Calculated properties

1. Rb₂AuNpO₆ (rubidium gold neptunium oxide) (#139): r2SCAN shifted to the HSE06 gap+SOC refractive index at long wavelengths 2.33, electronic permittivity 5.44, refractive index at 589 nm 2.82, birefringence at long wavelengths 0.558, birefringence at 589 nm 1.149, onset of direct absorption at 1 per μm 2.10 eV
2. KCaInCl₄ (potassium calcium indium chloride) (#107): r2SCAN+rVV10 shifted to the HSE06 gap refractive index at long wavelengths 1.75, electronic permittivity 3.08, refractive index at 589 nm 1.80, birefringence at long wavelengths 0.035, birefringence at 589 nm 0.033, Abbe number 23
3. Rb₂SnO₂S (#63): r2SCAN shifted to the HSE06 gap refractive index at long wavelengths 1.85, electronic permittivity 3.41, refractive index at 589 nm 1.89, birefringence at long wavelengths 0.075, birefringence at 589 nm 0.090, Abbe number 25
4. C₄₄H₃₀N₄ (#2): r2SCAN+rVV10 shifted to the HSE06 gap refractive index at long wavelengths 2.21, electronic permittivity 4.88, refractive index at 589 nm 3.98, birefringence at long wavelengths 0.758, birefringence at 589 nm 4.152, onset of direct absorption at 1 per μm 1.99 eV
5. RbHgCl₃ (rubidium mercury chloride) (#12): r2SCAN+rVV10 shifted to the HSE06 gap refractive index at long wavelengths 1.76, electronic permittivity 3.11, refractive index at 589 nm 1.81, birefringence at long wavelengths 0.133, birefringence at 589 nm 0.149, Abbe number 25
6. C4H3N2O3PZn (P21/c): r2SCAN+rVV10 shifted to the HSE06 gap refractive index at long wavelengths 1.77, electronic permittivity 3.13, refractive index at 589 nm 1.81, birefringence at long wavelengths 0.212, birefringence at 589 nm 0.238, Abbe number 29
7. Te₂SO₄F₆ (#19): r2SCAN shifted to the HSE06 gap refractive index at long wavelengths 1.66, electronic permittivity 2.77, refractive index at 589 nm 1.69, birefringence at long wavelengths 0.069, birefringence at 589 nm 0.076, Abbe number 38
8. WMo₂Te₆ (tungsten molybdenum telluride) (#156): r2SCAN+rVV10 shifted to the HSE06 gap refractive index at long wavelengths 3.76, electronic permittivity 14.1, refractive index at 589 nm 4.59, birefringence at long wavelengths 0.820, birefringence at 589 nm 1.198, onset of direct absorption at 1 per μm 1.43 eV
9. Cs2ThI4Br2 (C2/m): r2SCAN+rVV10 shifted to the HSE06 gap refractive index at long wavelengths 1.94, electronic permittivity 3.77, refractive index at 589 nm 2.01, birefringence at long wavelengths 0.055, birefringence at 589 nm 0.073, Abbe number 19
10. Li₂CuI₄ (lithium copper iodide) (#111): r2SCAN+rVV10 shifted to the HSE06 gap refractive index at long wavelengths 2.21, electronic permittivity 4.88, refractive index at 589 nm 1.93, birefringence at long wavelengths 0.101, birefringence at 589 nm 0.105, onset of direct absorption at 1 per μm 1.41 eV
11. Na₂Ni(SeO₄)₂·2H₂O (#2): r2SCAN+U shifted to the HSE06 gap refractive index at long wavelengths 1.68, electronic permittivity 2.82, refractive index at 589 nm 1.70, birefringence at long wavelengths 0.022, birefringence at 589 nm 0.021, Abbe number 51
12. K₂TmPuO₆ (potassium thulium plutonium oxide) (#225): r2SCAN shifted to the HSE06 gap (remark: 4f levels left out) refractive index at long wavelengths 2.15, electronic permittivity 4.61, refractive index at 589 nm 2.29, Abbe number 8.6, onset of direct absorption at 1 per μm 3.14 eV, calculated onset above band gap 0.03 eV